Q: What does HSE06 give for Ni2NBr in P-6m2 (remark: another spin order may be lower)?
A: The net moment is 4.0 μB/formula unit.

Task: estimate the r2SCAN+U result for Na2CrO4 in R-3.
Answer: net moment 0.00 μB/formula unit

Q: What does r2SCAN give for Np3KRb4O12 in Im-3m?
A: The net moment is 0.00 μB/formula unit.

Q: What does LDA give for VMoTe4 in P-6m2?
A: The net moment is 0.76 μB/formula unit.

Task: estimate the r2SCAN result for ZnAl2SnN4 in I-42m.
Answer: net moment 0.00 μB/formula unit

Q: What does r2SCAN give for Au3Ni2Y in P-3m1 (remark: the magnetic order is undecided)?
A: The net moment is 0.00 μB/formula unit.

Task: estimate the r2SCAN result for Os3WZr2 in R-3m.
Answer: net moment 0.00 μB/formula unit

Task: estimate the LDA result for Co2Ge in P4/nmm.
Answer: net moment 2.02 μB/formula unit

Task: estimate the optB86b-vdW result for Cs3Au3Hg in P-62m.
Answer: net moment 0.00 μB/formula unit

Q: What does r2SCAN give for β-alumina-type Al11CuO17?
A: The net moment is 0.00 μB/formula unit.

Q: What does HSE06 give for Ga4Sc11PbO24 in P1?
A: The net moment is 0.00 μB/formula unit.

Q: What does PBEsol give for Fe3Ni3Pd2 in Cmmm (remark: another spin order may be lower)?
A: The net moment is 11.04 μB/formula unit.

Task: estimate the r2SCAN result for InCuFe2Ta2HfSb2 in Imm2.
Answer: net moment 0.00 μB/formula unit

Q: What does r2SCAN+rVV10 give for Sn2MnSbS5 in Cmc21?
A: The net moment is 0.00 μB/formula unit.

Task: estimate the r2SCAN+rVV10 result for GaZnGeN3 in Cc.
Answer: net moment 0.00 μB/formula unit

Q: What does PBEsol give for GaCr3 in Fm-3m?
A: The net moment is 2.75 μB/formula unit.

Q: What does r2SCAN give for Ru2Nb in P63/mmc?
A: The net moment is 0.00 μB/formula unit.

Q: What does r2SCAN+rVV10 give for La8C11N22I2 in Imm2?
A: The net moment is 0.00 μB/formula unit.

Task: estimate the r2SCAN result for Si3BN5 in P3.
Answer: net moment 0.00 μB/formula unit

Q: What does r2SCAN give for RhCo2Si in R-3m (remark: the magnetic order is undecided)?
A: The net moment is 0.00 μB/formula unit.

Q: What does PBE give for Heusler VCo2Si?
A: The net moment is 2.97 μB/formula unit.

Task: estimate the r2SCAN result for Cr2ScNaO8 in C2/m.
Answer: net moment 0.00 μB/formula unit

Task: estimate the r2SCAN result for Fe7Pt in Pmmm (remark: another spin order may be lower).
Answer: net moment 19.94 μB/formula unit

Task: estimate the rev-vdW-DF2 result for Ti2Sc3Cs3S10 in Cm.
Answer: net moment 0.00 μB/formula unit

Q: What does r2SCAN give for Pt3Co3FeMn in P4mm (remark: another spin order may be lower)?
A: The net moment is 13.04 μB/formula unit.

Task: estimate the HSE06 result for AlTiIrNb in F-43m (remark: not the ground state).
Answer: net moment 3.00 μB/formula unit

Q: What does PBEsol give for VO2 in Pnma?
A: The net moment is 0.99 μB/formula unit.

Task: estimate the r2SCAN result for ZnLiSi in P-6m2.
Answer: net moment 0.00 μB/formula unit

Task: estimate the r2SCAN result for W15RhB16 in C2.
Answer: net moment 0.00 μB/formula unit

Q: What does PBE+U give for Ni2Na2RbF7 in I4/mmm?
A: The net moment is 0.00 μB/formula unit.

Q: What does r2SCAN+U give for TaTiO4 in I41md?
A: The net moment is 0.00 μB/formula unit.

Q: What does r2SCAN+rVV10 give for BiAgRbCl6 in C2?
A: The net moment is 0.00 μB/formula unit.